Calculated properties

r2SCAN meta-GGA gives potassium stannate (K2SnO3) (No. 62) an electron Fröhlich parameter α_e of 2.58, an e⁻ polaron binding energy of 119 meV, a m*_pol (electron) of 0.74 m₀ and a mean polar LO phonon energy of 45 meV.
r2SCAN meta-GGA predicts that Zn4P6N12Se (No. 217) has an electron Fröhlich parameter α_e of 1.31, an e⁻ polaron binding energy of 114 meV, a m*_pol (electron) of 1.0 m₀, a Fröhlich polaron coupling constant for holes of 2.67, a polaron binding energy for holes of 237 meV and a mean polar LO phonon energy of 86 meV.